Within MACE-MPA-0 (machine-learned potential), SnZrPb2O6 (space group R3m) is found to have a volume of the unit cell (hexagonal axes, 30 atoms) of 444.1 Å³ and a volume per atom of 14.80 Å³.
InPaGe2 (space group P4/mmm) was studied in r2SCAN, where its volume of the unit cell equals 83.96 Å³ and its number of formula units Z equals 1.